According to r²SCAN, the (1 2 1) surface plane of perovskite LuGaO3 (Pnma) (remark: on (121), O next to Ga and Lu, H to Lu and O) has a r2SCAN E_act for H2O_ads dissociation of 0.02 eV and a DFT-r2SCAN transition-state energy for bond cleavage in H2O of -1.09 eV.